Calculated properties

Al1 Hf4 N4 in No. 87 by HISS -> cell volume V 218.4 Å³, number of atoms in the cell 18